Computed values

Q: What does r²SCAN+rVV10 give for a-Hf₁₆.₂Sc₁₆.₂Y₄.₄O₆₃.₂ (remark: a learned potential made the glass)?
A: The harmonic heat capacity (500 K) is 0.446 J/(g K) and the harmonic heat capacity (600 K) is 0.460 J/(g K).

Task: estimate the r²SCAN result for monoclinic celsian barium aluminum silicate.
Answer: rms displacement at 298 K (Si, a) 0.075 Å, rms displacement at 298 K (Si, b) 0.076 Å, rms displacement at 298 K (Si, c) 0.074 Å, rms displacement at 298 K (O, a) 0.106 Å, rms displacement at 298 K (O, b) 0.106 Å and rms displacement at 298 K (O, c) 0.102 Å